Simulation summary

[r²SCAN+rVV10 with HSE06 band edges] P42/mnm MgF2(100) on P213 RuSi(100): valence band lineup (MgF₂ measured from RuSi) = -6.36 eV, conduction band lineup (MgF₂ measured from RuSi) = 2.58 eV
[r²SCAN+rVV10 with HSE06 band edges] Fm-3m KI(100) on Fm-3m RbI(100): valence band lineup (KI measured from RbI) = 0.221 eV, conduction band lineup (KI measured from RbI) = 0.326 eV
[r²SCAN+rVV10 with HSE06 band edges] Bi₂Al₄O₉(010) on a strontium titanate (110) substrate: valence band lineup (Bi₂Al₄O₉ measured from SrTiO₃) = -0.28 eV, conduction band lineup (Bi₂Al₄O₉ measured from SrTiO₃) = 0.24 eV
[r²SCAN+rVV10 with HSE06 band edges] Fm-3m RbBr(100) on Pm-3m CsPbF3(100): valence band lineup (RbBr measured from CsPbF₃) = -1.54 eV, conduction band lineup (RbBr measured from CsPbF₃) = 1.06 eV
[r²SCAN+rVV10 with HSE06 band edges] hexagonal gallium nitride (11-20) on a cadmium diphosphide (100) substrate: valence band lineup (GaN measured from CdP₂) = -1.03 eV, conduction band lineup (GaN measured from CdP₂) = 0.05 eV
[r²SCAN+rVV10 with HSE06 band edges] magnesium selenide (100) on a lanthanum nitride (100) substrate, fit 2: valence band lineup (MgSe measured from LaN) = -0.893 eV, conduction band lineup (MgSe measured from LaN) = 1.00 eV
[r²SCAN+rVV10 with HSE06 band edges] Pm-3m BaZrO3(110) on P4/nmm LaCuOSe(102): valence band lineup (BaZrO₃ measured from LaCuOSe) = -3.47 eV, conduction band lineup (BaZrO₃ measured from LaCuOSe) = -1.42 eV
[r²SCAN+rVV10 with HSE06 band edges] P42/mnm MgF2(101) on R-3m Sr3P2O8(0001): valence band lineup (MgF₂ measured from Sr₃P₂O₈) = -4.68 eV, conduction band lineup (MgF₂ measured from Sr₃P₂O₈) = -2.59 eV
[r²SCAN+rVV10 with HSE06 band edges] silicon(100) on a barium zirconate (100) substrate: valence band lineup (Si measured from BaZrO₃) = 3.30 eV, conduction band lineup (Si measured from BaZrO₃) = -0.262 eV
[r²SCAN+rVV10 with HSE06 band edges] aluminum antimonide (111)A on an indium phosphide (111)B substrate, fit 4: valence band lineup (AlSb measured from InP) = 0.762 eV, conduction band lineup (AlSb measured from InP) = 0.935 eV
[r²SCAN+rVV10 with HSE06 band edges] Fm-3m KCl(100) on P63/mmc BN(0001): valence band lineup (KCl measured from BN) = -0.360 eV, conduction band lineup (KCl measured from BN) = 0.717 eV
[r²SCAN+rVV10 with HSE06 band edges] barium peroxide (001) on a cubic cadmium selenide (100) substrate: valence band lineup (BaO₂ measured from CdSe) = -0.73 eV, conduction band lineup (BaO₂ measured from CdSe) = 1.74 eV
[r²SCAN+rVV10 with HSE06 band edges] lanthanum copper oxyselenide (102) on a strontium titanate (100) substrate: valence band lineup (LaCuOSe measured from SrTiO₃) = 2.18 eV, conduction band lineup (LaCuOSe measured from SrTiO₃) = 1.47 eV
[r²SCAN+rVV10 with HSE06 band edges] barium stannate (100) on an AgIn₅Se₈(001) substrate: valence band lineup (BaSnO₃ measured from AgIn₅Se₈) = -0.534 eV, conduction band lineup (BaSnO₃ measured from AgIn₅Se₈) = 0.870 eV
[r²SCAN+rVV10 with HSE06 band edges] yttrium pyrogermanate (100) on a SrIn₂P₂(0001) substrate: valence band lineup (Y₂Ge₂O₇ measured from SrIn₂P₂) = -4.24 eV, conduction band lineup (Y₂Ge₂O₇ measured from SrIn₂P₂) = 0.59 eV
[r²SCAN+rVV10 with HSE06 band edges] dicalcium silicate (100) on a Ba₃As₁₄(010) substrate: valence band lineup (Ca₂SiO₄ measured from Ba₃As₁₄) = -3.18 eV, conduction band lineup (Ca₂SiO₄ measured from Ba₃As₁₄) = 0.99 eV